Q: What does r2SCAN meta-GGA give for the (111) surface of Ni2GaO4 (Fd-3m) (ending in half a plane of Ni over Ga)?
A: The sphere-integrated magnetisation of the outermost nickel atoms is 1.50 μB.

Task: estimate the r²SCAN+rVV10 with HSE06 band edges result for P-6m2 GaSe(0001) on R-3m UO2F2(0001).
Answer: valence-band edge of GaSe above that of UO₂F₂ 3.53 eV and conduction-band edge of GaSe above that of UO₂F₂ 1.00 eV

Q: What does r2SCAN meta-GGA give for BaMgSbF (P4/nmm)?
A: The lowest optical phonon frequency at Γ (imaginary shown as negative) is 63.39 cm^-1, the κl,avg (300 K) is 3.867 W/m·K, the phonon thermal conductivity perpendicular to the c-axis at 300 K is 4.489 W/m·K and the isotopically pure lattice thermal conductivity κ_pure at 300 K, averaged over x, y and z is 3.951 W/m·K.

Q: What does HSE06 hybrid DFT give for As₂InRb₃ (Ibam)?
A: The calculated band gap is 1.06 eV.

Q: What does HSE06 hybrid DFT give for AlMoTi₂ (P4/mmm)?
A: The lowest optical phonon frequency at Γ (imaginary shown as negative) is 163.5 cm^-1.

Task: estimate the r2SCAN meta-GGA result for Y3Pd12In (P4/mmm).
Answer: minimum palladium–indium bond distance d_min 2.82 angstrom, Pd–Pd nearest-neighbor distance 2.82 angstrom and minimum yttrium–palladium bond distance d_min 2.89 angstrom

Task: estimate the r2SCAN meta-GGA result for ZrPdCuAl (P-3m1).
Answer: 4d orbital population per Zr atom (occupied states) 3.0, occupied Zr 4d band centre relative to EF -2.34 eV, 4d orbital population per Pd atom (occupied states) 9.2, occupied Pd 4d band centre relative to EF -3.91 eV, 3d orbital population per Cu atom (occupied states) 9.7 and occupied Cu 3d band centre relative to EF -3.60 eV

Task: estimate the rev-vdW-DF2 result for WMnNiAl (F-43m) (+4.5% shear strain between [001] and [110]).
Answer: density of electronic states g(E) within roughly 0.2 eV on either side of the Fermi level 1.171 states/eV per atom, mean Fermi speed 2.471 10⁵ m/s, strain-induced change in total energy 9.129 meV/atom and σ_shear 5.124 GPa

Task: estimate the r2SCAN meta-GGA result for Ti3Mn (Immm).
Answer: minimum titanium–manganese bond distance d_min 2.44 angstrom

Task: estimate the r2SCAN meta-GGA result for a neutral F vacancy in Y(SeO4)F (C2/m) (F-rich).
Answer: formation energy E_f 5.01 eV

Q: What does r²SCAN + SOC give for Cl₆Fr₂Se (Fm3̄m)?
A: The r2SCAN+SOC band gap is 2.77 eV.

Task: estimate the r²SCAN + SOC result for Sc2CrF8 (C2/m).
Answer: orbital magnetic moment of chromium with spins along the b axis -0.034 μB and m_orb(Cr) for M ∥ [0.48 0 1] -0.025 μB

Task: estimate the r2SCAN meta-GGA result for NiPdZr₂ (Amm2).
Answer: average interband contribution to Im(ε) in the 800–2500 nm range 44

Task: estimate the r2SCAN meta-GGA result for La₈Mg₂Sc (C2/m).
Answer: La–La nearest-neighbor distance 3.49 angstrom, minimum lanthanum–magnesium bond distance d_min 3.51 angstrom and minimum lanthanum–scandium bond distance d_min 3.56 angstrom

Q: What does HSE06 + SOC give for electrons in Cd₂HgO₃ (Imm2)?
A: The Seebeck coefficient at 300 K and a carrier concentration of 1e+19 cm⁻³ is -56 μV K⁻¹ and the Seebeck coefficient at 300 K and a carrier concentration of 1e+20 cm⁻³ is -24 μV K⁻¹.

Task: estimate the PET-MAD-S 1.6 (machine-learned potential) result for Nb2PdTe4 (C2/m) (remark: without LO-TO splitting).
Answer: highest phonon wavenumber at q = 0 (without LO–TO splitting) 246 cm^-1

Task: estimate the r²SCAN+rVV10 shifted to the HSE06 gap result for Cl₆Cs₂Th (P3̄m1).
Answer: energy at which direct absorption first reaches 1 per micrometre 6.53 eV, calculated absorption threshold measured from the band-gap energy 0.19 eV, energy at which direct absorption first reaches 10 per micrometre 6.58 eV, direct absorption coefficient at 589 nm 0.00 per μm and ideal solar conversion efficiency of a 0.5 micron thick PV cell without phonon-assisted absorption 0.0 %

Q: What does TM give for F₂Fe (I4/mmm)?
A: The magnetic moment per atom is 0.00 μB/atom.
In experiments on F2Fe (amorphous), the saturation moment per atom is 1.3 μB (film, approximate; saturated at high field, below 21 K, magnetization).

Q: What does r2SCAN meta-GGA give for Sc5Ge4 (C2/m) (remark: metallic, and in good metals electrons carry most of the heat)?
A: The bulk modulus divided by modulus of rigidity is 1.49, the longitudinal wave velocity is 5.96 km/s, the transverse speed of sound is 3.55 km/s, the average acoustic velocity is 3.93 km/s, the Debye characteristic temperature is 433 K and the minimum lattice thermal conductivity κ_min is 1.0 W/m·K.

Task: estimate the HSE06 hybrid DFT result for LaMg3Sb3 (R-3).
Answer: ε_inf 10.6, refraction index 3.25, birefringence Δn 0.195, electronic zero-frequency reflectivity R(0) 0.280 and clamped-ion polarisability 39.2 Å³ per formula unit

Task: estimate the r²SCAN+rVV10 with HSE06 band edges result for NaF(100) deposited on RbAlF₄(001).
Answer: valence-band edge of NaF above that of RbAlF₄ -0.573 eV and conduction-band edge of NaF above that of RbAlF₄ -1.40 eV

Task: estimate the r2SCAN meta-GGA result for CaO₆Sc₂Ti (R3).
Answer: maximum longitudinal piezoelectric coefficient e33* 0.84 C/m², piezoelectric coefficient d33 maximized over crystal orientation 4.4 pC/N, highest shear-mode piezoelectric charge coefficient 8.2 pC/N, magnitude of dh 1.6 pC/N, largest longitudinal piezoelectric voltage constant 23.2 mV m/N and largest electromechanical coupling k_t² 1.2 %

Task: estimate the r²SCAN+rVV10 result for Ca4S3Cl2 (C2/m).
Answer: formation energy -2.54 eV atom⁻¹

Q: What does r2SCAN meta-GGA give for La₈SnZn₂ (C2/m)?
A: The real part ε1 of the complex permittivity for 633 nm light is -10 and the imaginary permittivity ε″ at 633 nm is 22.